With LDA, we obtain for CaMn2Bi2 (P-3m1) (remark: not the ground state) a net moment per formula unit of 8.99 μB. With r²SCAN, we obtain for Sc5In2Te2 (Cmce) a total spin moment per formula unit of 3.00 μB. Calculations on Ba2HfRuO6 (P4/mmm) with HSE03 (remark: not the ground state; doubtful: the k-mesh, or the interpolation on it, may be too coarse) yield a total magnetic moment per formula unit of 2.12 μB. With PBEsol, we obtain for Eu4GeSTe4 (I4mm) (remark: another spin order may be lower) a magnetic moment per formula unit of 27.91 μB. With r²SCAN, we obtain for GaAl4As5 (I-4) a total magnetic moment per formula unit of 0.00 μB. Calculations on Sr4Zr2TiO8Se2 (Pc) with r²SCAN yield a magnetic moment of 0.00 μB/formula unit. Calculations on Suzuki-type Li6CoCl8 with r²SCAN yield a magnetic moment of 0.00 μB per formula unit. Calculations on Cs2LiCoF6 (P-3m1) with AM05 (remark: other calculations of this phase find no net moment) yield a total magnetic moment of 4.0 μB per formula unit. Calculations on TiTaO4 (Cmmm) with LDA+U yield a total magnetic moment of 0.60 μB/formula unit. Calculations on MgRh2Se4 (Fd-3m) with r²SCAN+rVV10 yield a net moment m per formula unit of 0.00 μB. Calculations on SnGe2Si (I-42d) with r²SCAN yield a total spin moment of 0.00 μB per formula unit. Calculations on Zr2VMnGe2 (P-4m2) with PBEsol (remark: doubtful; other calculations of this phase find no net moment) yield a total magnetic moment of 1.14 μB per formula unit.